Computed values

La2O2Te in I4/mmm, at 600 K
functional: DFT-r2SCAN
lattice thermal conductivity (a): 4.4 W/(m K)
lattice thermal conductivity (b): 4.4 W/(m K)
lattice thermal conductivity (c): 1.8 W/(m K)

FeIn₂TeO₈ in Cmmm, No. 65, T = 600 K
functional: r2SCAN+U
lattice thermal conductivity: 5.4 W/(m K)
isotopically pure lattice thermal conductivity: 5.4 W/(m K)
lattice thermal conductivity in 100 nm grains: 4.5 W/(m K)
lattice thermal diffusivity: 1.6 mm²/s
isochoric heat capacity: 3.25 MJ/(m³ K)
heat capacity weighted anharmonic linewidth percent of frequency: 4.6

Ag₂CdSiTe₃S in Cm, No. 8, T = 300 K
functional: r2SCAN+rVV10
lattice thermal conductivity: 0.56 W/(m K)
isotopically pure lattice thermal conductivity: 0.57 W/(m K)
lattice thermal conductivity in 100 nm grains: 0.44 W/(m K)
lattice thermal diffusivity: 0.41 mm²/s
isochoric heat capacity: 1.38 MJ/(m³ K)
heat capacity weighted anharmonic linewidth percent of frequency: 6.1

YN in P6₃/mmc, No. 194, T = 300 K
functional: DFT-r2SCAN
lattice thermal conductivity (a): 34 W/(m K)
lattice thermal conductivity (b): 34 W/(m K)
lattice thermal conductivity (c): 69 W/(m K)